DFT results

Ga9W (Cm) | DFT (r2SCAN) | unit cell volume 2723 Å³ | number of formula units Z 14
ordered Zn0.5Hg0.5Se (Cm) | hybrid DFT (HSE06) | unit cell volume (16 atoms) 418.9 Å³ | volume per atom 26.18 Å³
vacancy-ordered double perovskite Cs2PdCl6 (Fm-3m) | DFT (PBE) | unit-cell volume 1180 Å³ | number of formula units Z 4
TlPS2Se2 (C2) | DFT (r2SCAN) | unit cell volume 332.9 Å³ | number of formula units Z 2 | volume per atom 27.74 Å³
GeIr2Pt2Si3 (Pm) | SevenNet-0 (machine-learned potential) | unit cell volume 124.7 Å³ | number of formula units Z 1
Ba2In3Pt (Cm) | DFT (r2SCAN) | cell volume (Z = 2) 368.2 Å³
CsCl-type FeTi | DFT (PBE) | cell volume V (2 atoms) 25.86 Å³
Cd5S4Se2Zn (P3m1) | PET-OMAD-S+D3(BJ) (machine-learned potential) | volume of the unit cell 289.7 Å³ | number of formula units Z 1